Computed values

formula  symmetry  case  theory  remark  result
2H-AlCuO2  -  interstitial Al, in the growth limit that most favours this defect  r²SCAN with HSE06 band edges  -  E_f(q = +3, EF = E_VBM) 4.33 eV; E_f(q = +2, EF = E_VBM) 5.61 eV; E_f(q = +1, EF = E_VBM) 7.36 eV; E_f(q = 0, EF = E_VBM) 10.00 eV; E_f(q = -1, EF = E_VBM) 13.09 eV; E_f(q = -2, EF = E_VBM) 16.77 eV
tetragonal AlInCu2S4  I-4  Mg substituting for Al, in the growth limit that most favours this defect  r²SCAN with HSE06 band edges  -  E_f(q = 0, EF = E_VBM) 1.09 eV; E_f(q = -1, EF = E_VBM) 1.25 eV
tetragonal NbCu2AgSe4  P-42m  H interstitial, in the growth limit that most favours this defect  r²SCAN+rVV10 with HSE06 band edges  -  E_f(q = +1, EF = E_VBM) 1.18 eV; E_f(q = -1, EF = E_VBM) 3.32 eV
tetragonal Sn2TiO4  P4_2/mbc  In substituting for Sn, in the growth limit that most favours this defect  r²SCAN with HSE06 band edges  -  E_f(q = +1, EF = E_VBM) 0.23 eV; E_f(q = 0, EF = E_VBM) 0.98 eV; E_f(q = -1, EF = E_VBM) 1.83 eV
BiSb3Te6  R-3m  Te on Sb's site, in the growth that favours it most  r²SCAN+rVV10 with HSE06 band edges  further charges may be stable  E_f(q = +1, EF = E_VBM) 0.40 eV; E_f(q = 0, EF = E_VBM) 0.77 eV; E_f(q = -1, EF = E_VBM) 1.13 eV
M-type TaLuO4  -  Mg substituting for Lu, in the growth limit that most favours this defect  r²SCAN with HSE06 band edges  -  E_f(q = 0, EF = E_VBM) 2.49 eV; E_f(q = -1, EF = E_VBM) 3.29 eV
Cd2(SO4)(OH)2  C2/c  interstitial O, in the growth that favours it most  r²SCAN with HSE06 band edges  -  E_f(q = +2, EF = E_VBM) 1.79 eV; E_f(q = +1, EF = E_VBM) 1.49 eV; E_f(q = 0, EF = E_VBM) 2.74 eV; E_f(q = -1, EF = E_VBM) 6.36 eV; E_f(q = -2, EF = E_VBM) 9.03 eV
hexagonal CuY3GeSe7  P6_3  Sb substituting for Ge, in the growth limit that most favours this defect  r²SCAN with HSE06 band edges  -  E_f(q = +1, EF = E_VBM) 0.36 eV; E_f(q = 0, EF = E_VBM) 1.52 eV; E_f(q = -1, EF = E_VBM) 2.89 eV
tetragonal ZnMgTe2  P-4m2  F substituting for Te, in the growth limit that most favours this defect  r²SCAN+rVV10 with HSE06 band edges  -  E_f(q = +1, EF = E_VBM) 0.29 eV; E_f(q = -1, EF = E_VBM) 3.78 eV; E_f(q = -2, EF = E_VBM) 6.75 eV; E_f(q = -3, EF = E_VBM) 9.74 eV
orthorhombic Hg2AgBS4  Pmn2_1  S antisite on the Hg site, in the growth limit that most favours this defect  r²SCAN with HSE06 band edges  further charges may be stable  E_f(q = +3, EF = E_VBM) 0.87 eV; E_f(q = +2, EF = E_VBM) 0.46 eV; E_f(q = +1, EF = E_VBM) 0.70 eV; E_f(q = 0, EF = E_VBM) 1.43 eV
Na3BP2  P21/c  C on P's site, site 4e at 0.45 0.06 0.73, in the growth that favours it most  r²SCAN with HSE06 band edges  further charges may be stable  E_f(q = 0, EF = E_VBM) 2.14 eV; E_f(q = -1, EF = E_VBM) 3.28 eV
KHfS2F  P21/m  S vacancy, site 2e at 0.66 0.25 0.37, in the growth that favours it most  r²SCAN with HSE06 band edges  further charges may be stable  E_f(q = +2, EF = E_VBM) -2.65 eV
SrZr4(AsO4)6  R-3  Sr vacancy, in the growth that favours it most  r²SCAN with HSE06 band edges  -  E_f(q = +2, EF = E_VBM) 2.30 eV; E_f(q = +1, EF = E_VBM) 2.53 eV; E_f(q = -1, EF = E_VBM) 4.87 eV; E_f(q = -2, EF = E_VBM) 6.59 eV
trigonal ZnMgSe2  P3m1  Al substituting for Zn, in the growth limit that most favours this defect  r²SCAN+rVV10 with HSE06 band edges  -  E_f(q = +1, EF = E_VBM) -1.81 eV; E_f(q = 0, EF = E_VBM) 0.93 eV
Sb8Se3S9  P-1  Se vacancy, site 2i at 0.27 0.3 0.29, in the growth that favours it most  r²SCAN+rVV10 with HSE06 band edges  further charges may be stable  E_f(q = +2, EF = E_VBM) -0.88 eV; E_f(q = +1, EF = E_VBM) 0.27 eV; E_f(q = 0, EF = E_VBM) 1.08 eV
RbSb2  C2/m  Te on Sb's site, site 4i at 0.43 0 0.18, in the growth that favours it most  r²SCAN+rVV10 with HSE06 band edges  -  E_f(q = +1, EF = E_VBM) 0.82 eV; E_f(q = 0, EF = E_VBM) 1.10 eV; E_f(q = -1, EF = E_VBM) 1.56 eV